First-principles data

crystal, symmetry, theory, remark, result
WBO₄, "I-4, no. 82", DFT-PBEsol, -, cell volume V (12 atoms) 197.3 Å³
Pt13Ga5, C2/m, DFT-PBE, -, cell volume V 553.3 Å³; number of atoms in the cell 36
P₂SeS, "Cc, no. 9", r2SCAN+D4, -, cell volume V 930.6 Å³; number of formula units Z 8
ordered Ba₂AlGeAs₀.₅P₀.₅, "Pm, no. 6", MACE-MPA-0 (machine-learned potential), doubtful: it relaxed to a cell whose proportions differ from the given one's by over 8%, cell volume V (10 atoms) 334.8 Å³
MgHf₂N₂, "R-3m, no. 166", DFT-r2SCAN, -, cell volume V (hexagonal axes) 410.1 Å³; number of atoms in the cell 30
W3Mo, Cmcm, DFT-r2SCAN, -, cell volume V 253.4 Å³; number of formula units Z 4; volume per atom 15.84 Å³
ordered Na₀.₅Li₀.₅SnBr₃, "R3, no. 146", HISS+SOC, -, "cell volume V (hexagonal axes, 30 atoms) 992.7 Å³; volume per atom 33.09 Å³"
YAu₂Zn, "R-3m, no. 166", DFT-r2SCAN, -, cell volume V (hexagonal axes) 238.7 Å³; number of atoms in the cell 12; volume per atom 19.89 Å³
Zr₃Se₄, "P-1, no. 2", DFT-r2SCAN, -, cell volume V (7 atoms) 159.8 Å³
Mn₃NiAl₄, "Fmmm, no. 69", DFT-PBEsol, -, cell volume V 788.3 Å³; number of atoms in the cell 64
Ag₂GaBSSe₃, "P1, no. 1", DFT-PBEsol, -, cell volume V (Z = 1) 163.2 Å³; volume per atom 20.39 Å³
CoPd₃, "P4/mmm, no. 123", DFT-r2SCAN, -, cell volume V 56.28 Å³; number of atoms in the cell 4
Sb, "Im-3m, no. 229", PBE+D3(BJ), -, cell volume V 51.45 Å³; number of atoms in the cell 2
WCr₂PtC, "P4/mmm, no. 123", MACE-MPA-0 (machine-learned potential), -, cell volume V 62.92 Å³; number of atoms in the cell 5
BaAu₂Sn₂, "P2₁/m, no. 11", DFT-r2SCAN, -, cell volume V 263.2 Å³; number of formula units Z 2; volume per atom 26.32 Å³
LiBa₃CeMgCd₄As₇, "R3m, no. 160", DFT-r2SCAN, -, cell volume V (hexagonal axes) 1387 Å³; number of formula units Z 3